DFT results

1. C₇H₁₂ClNO₃S in P1̄: r2SCAN+rVV10 conventional cell volume (Z = 2) 487.0 Å³
2. RaAc₂Sn₃O₁₀ in P4/mmm: HSE06 conventional cell volume 245.0 Å³, number of atoms in the cell 16
3. LuFe₆Ga₆ in Immm: r2SCAN volume of the unit cell 364.3 Å³, number of formula units Z 2
4. TiWC in Pmn2₁: r2SCAN+SOC volume of the conventional unit cell 74.81 Å³, number of atoms in the cell 6
5. HInO₂ in Pmn2₁: PBEsol unit cell volume 79.41 Å³, number of atoms in the cell 8
6. Hf₂CuGe₂ in P4/mbm: r2SCAN volume of the unit cell (Z = 2) 169.5 Å³, volume per atom 16.95 Å³
7. Ba₂ZrReO₆ in Fm3̄m: r2SCAN cell volume (40 atoms) 560.8 Å³
8. LaNiAg in Cmcm: r2SCAN volume of the conventional unit cell 255.0 Å³, number of formula units Z 4
9. SnPbSeTe in C2: B3LYP unit cell volume (16 atoms) 558.5 Å³, volume per atom 34.91 Å³
10. ZrScRu₇ in Cm: SevenNet-l3i5 (machine-learned potential) unit cell volume 287.9 Å³, number of formula units Z 2
11. TiNbC₂ in Pmm2: MS-PBEl unit cell volume (Z = 1) 45.07 Å³, volume per atom 11.27 Å³
12. ScIn₂BN₄ in P3m1: MACE-MPA-0 (machine-learned potential) volume of the conventional unit cell (8 atoms) 106.7 Å³, volume per atom 13.34 Å³
13. InGaN₂ in R3m: PBE volume of the unit cell (hexagonal axes) 167.2 Å³, number of formula units Z 3
14. BaI2 in P-62m: PBE unit cell volume (9 atoms) 387.7 Å³
15. InNiBi in F4̄3m: PBEsol unit-cell volume (12 atoms) 255.2 Å³
16. C₃Si in P3m1: r2SCAN volume of the conventional unit cell 32.43 Å³, number of formula units Z 1, volume per atom 8.107 Å³